Within r²SCAN, Hf2InSb3 (space group P-4m2) is found to have a cell volume of 141.4 Å³ and a number of atoms in the cell of 6.
U2Ir2Sn (space group P4/mbm) was studied in r²SCAN (remark: doubtful), where its unit cell volume equals 212.1 Å³ and its number of formula units Z equals 2.
Zr2InN MAX phase was studied in PBE, where its volume of the conventional unit cell (Z = 2) equals 141.0 Å³.
WOF4 (space group P-1) was studied in optB86b-vdW, where its cell volume equals 348.0 Å³ and its number of atoms in the cell equals 24.
Within PBEsol, La3Ti2FeO9 (space group P4/mmm) is found to have a unit cell volume of 173.9 Å³ and a number of atoms in the cell of 15.
Within r2SCAN+rVV10, OsSbSe (space group P21/c) is found to have a unit cell volume of 239.4 Å³, a number of atoms in the cell of 12 and a volume per atom of 19.95 Å³.
Zr2PdSb3 (space group P-4m2) was studied in r²SCAN, where its conventional cell volume equals 135.3 Å³, its number of atoms in the cell equals 6 and its volume per atom equals 22.54 Å³.
Within r2SCAN+D3, RbZr3I6 (space group P-1) is found to have a unit cell volume (20 atoms) of 700.4 Å³.
FeCoPtNi9 (space group P3m1) was studied in PET-OMat-S (machine-learned potential), where its cell volume V (12 atoms) equals 136.1 Å³.
Within r2SCAN+rVV10, Sc3Zr2 (space group Cmcm) is found to have a unit cell volume (Z = 4) of 476.4 Å³.
Cd2ZnS2Te (space group P3m1) was studied in PET-OMAD-S (machine-learned potential), where its unit cell volume equals 154.3 Å³ and its number of atoms in the cell equals 6.
Within PBE, cubic PbTiO3 (space group Pm-3m) is found to have a unit cell volume (5 atoms) of 62.56 Å³.